DFT results

Crystal & Space group & Functional & Result \\
\hline
Mo$_2$W$_2$S$_7$Se & Cm & PBE+D3(BJ) & cell volume V 423.9 Å³; number of formula units Z 2 \\
LaGdO2 & R-3m & r²SCAN & cell volume V (hexagonal axes, 12 atoms) 191.3 Å³; volume per atom 15.94 Å³ \\
InBa$_4$O & Cmcm & r2SCAN+rVV10 & cell volume V 875.8 Å³; number of atoms in the cell 24 \\
Ir$_2$RuW & Amm2 & r2SCAN+SOC & cell volume V 228.4 Å³; number of formula units Z 4; volume per atom 14.28 Å³ \\